CoNi2Rh9 (P4/mmm, #123) | DFT (r2SCAN) | convex hull distance ΔE_hull: 24 meV per atom | cohesive energy per atom: 5.23 eV per atom | Fermi-level density of states: 0.90 per eV per atom | bare Sommerfeld coefficient: 25.3 mJ/(mol K²) | ρ: 11.57 g/cm³
Co3CuZr8 (C222, #21) | DFT (r2SCAN) | convex hull distance ΔE_hull: 50 meV per atom | cohesive energy per atom: 5.44 eV per atom | Fermi-level density of states: 1.04 per eV per atom | bare Sommerfeld coefficient: 29.5 mJ/(mol K²) | ρ: 7.22 g/cm³
SrIrBN (P4/nmm) | DFT (r2SCAN) | convex hull distance ΔE_hull: 75 meV per atom | cohesive energy per atom: 5.86 eV per atom | Fermi-level density of states: 0.38 per eV per atom | bare Sommerfeld coefficient: 3.56 mJ/(mol K²) | ρ: 8.82 g/cm³ | ΔE_f with SOC: -0.881 eV per atom
Mg2IrSn2 (C2/m) | DFT (r2SCAN) | convex hull distance ΔE_hull: 73 meV per atom | cohesive energy per atom: 3.70 eV per atom | Fermi-level density of states: 0.36 per eV per atom | bare Sommerfeld coefficient: 4.25 mJ/(mol K²) | ρ: 7.36 g/cm³ | ΔE_f with SOC: -0.281 eV per atom
Ga2Ni3Sc (P6/mmm, #191) | DFT (r2SCAN) | convex hull distance ΔE_hull: 53 meV per atom | cohesive energy per atom: 4.45 eV per atom | Fermi-level density of states: 0.48 per eV per atom | bare Sommerfeld coefficient: 6.78 mJ/(mol K²) | ρ: 7.22 g/cm³
Bi3LaTi (Pbcm, #57) | r2SCAN+rVV10 | convex hull distance ΔE_hull: 1 meV per atom | cohesive energy per atom: 4.02 eV per atom | Fermi-level density of states: 0.44 per eV per atom | bare Sommerfeld coefficient: 5.25 mJ/(mol K²) | ρ: 9.40 g/cm³ | ΔE_f with SOC: -0.642 eV per atom
Fe5V4W (P4/mmm, #123) | DFT (r2SCAN) | convex hull distance ΔE_hull: 120 meV per atom | cohesive energy per atom: 4.99 eV per atom | Fermi-level density of states: 0.74 per eV per atom | bare Sommerfeld coefficient: 17.5 mJ/(mol K²) | ρ: 8.61 g/cm³ | ΔE_f with SOC: 0.006 eV per atom
Al4AuCo3 (P4/mmm, #123) | DFT (r2SCAN) | convex hull distance ΔE_hull: 49 meV per atom | cohesive energy per atom: 4.45 eV per atom | Fermi-level density of states: 0.23 per eV per atom | bare Sommerfeld coefficient: 4.32 mJ/(mol K²) | ρ: 7.90 g/cm³ | ΔE_f with SOC: -0.468 eV per atom
AsAu3Ba (I4mm, #107) | DFT (r2SCAN) | convex hull distance ΔE_hull: 62 meV per atom | cohesive energy per atom: 3.62 eV per atom | Fermi-level density of states: 0.32 per eV per atom | bare Sommerfeld coefficient: 3.80 mJ/(mol K²) | ρ: 11.3 g/cm³ | ΔE_f with SOC: -0.585 eV per atom
MgPdPtAl (F-43m) | DFT (r2SCAN) | convex hull distance ΔE_hull: 0.0 meV per atom | cohesive energy per atom: 4.70 eV per atom | Fermi-level density of states: 0.35 per eV per atom | bare Sommerfeld coefficient: 3.32 mJ/(mol K²) | ρ: 9.90 g/cm³ | ΔE_f with SOC: -0.914 eV per atom
Pd8SSe2 (C2/m, #12) | DFT (r2SCAN) | convex hull distance ΔE_hull: 114 meV per atom | cohesive energy per atom: 3.85 eV per atom | Fermi-level density of states: 0.50 per eV per atom | bare Sommerfeld coefficient: 13.0 mJ/(mol K²) | ρ: 9.97 g/cm³
Au3Rb2Sn2 (P2_1/c, #14) | DFT (r2SCAN) | convex hull distance ΔE_hull: 33 meV per atom | cohesive energy per atom: 2.94 eV per atom | Fermi-level density of states: 0.32 per eV per atom | bare Sommerfeld coefficient: 5.32 mJ/(mol K²) | ρ: 6.95 g/cm³ | ΔE_f with SOC: -0.320 eV per atom